{"formula": "tetragonal Li₁₅Gd₂Cu₃", "sg": "P4/mmm", "xc": "GGA-PBE", "largest local moment [μ_B]": 7.01, "J_s [T]": 0.00, "absolute spin polarisation at the Fermi level [%]": 0.0, "E(lowest non-FM order) − E(FM) [meV per magnetic atom]": -18}